Calculated properties

[HSE06] Au1 Cs2 Cu1 Se1 Te1 (space group C2/m), 2:2 superlattice: calculated density = 4.805 g cm⁻³, mean nearest-neighbor separation = 2.867 Å, length of lattice vector a = 16.27 Å, cell parameter along the b axis = 5.631 Å, c-axis lattice parameter = 11.06 Å, β angle of the conventional unit cell = 90.88 deg